Simulation summary

| Compound | Symmetry | Case | Functional | Result |
|---|---|---|---|---|
| (V$_{x}$Fe$_{1-x}$)$_{2}$O$_{3}$ (x = 0.125) | No. 167 | random mixed crystal | r²SCAN+U | mean sizes of spin moments in atomic spheres (Fe) 3.88 μB; mean sizes of spin moments in atomic spheres (V) 1.41 μB |
| Co$_{2}$Mn$_{0.25}$Ta$_{0.75}$Al | No. 225 | random mixed crystal | r2SCAN | mean sizes of spin moments in atomic spheres (Co) 1.04 μB; mean sizes of spin moments in atomic spheres (Ta) 0.13 μB; mean sizes of spin moments in atomic spheres (Mn) 3.40 μB |
| (La$_{x}$Gd$_{1-x}$)$_{2}$O$_{3}$ (x = 0.75) | No. 206 | random mixed crystal | r2SCAN | mean sizes of spin moments in atomic spheres (Gd) 6.86 μB |
| Cr$_{3.75}$Ta$_{1.25}$Si$_{3}$ | No. 140 | random mixed crystal | r2SCAN | mean sizes of spin moments in atomic spheres (Cr) 1.87 μB; mean sizes of spin moments in atomic spheres (Ta) 0.10 μB |
| Gd0.25Bi0.75VO4 | I41/amd | random alloy | r2SCAN | mean sizes of spin moments in atomic spheres (Gd) 6.88 μB |
| Pt$_{x}$Mo$_{1-x}$S$_{2}$ (x = 0.857) | No. 164 | random mixed crystal | r²SCAN+rVV10 | mean sizes of spin moments in atomic spheres (Mo) 0.80 μB |
| MnAl$_{x}$Mg$_{1-x}$Ge (x = 0.75) | No. 129 | random mixed crystal | r2SCAN | mean sizes of spin moments in atomic spheres (Mn) 2.43 μB; mean sizes of spin moments in atomic spheres (Al) 0.06 μB; mean sizes of spin moments in atomic spheres (Ge) 0.11 μB |